Calculations on LaYInAl in No. 216 with PBEsol yield a volume of the conventional unit cell (16 atoms) of 418.2 Å³.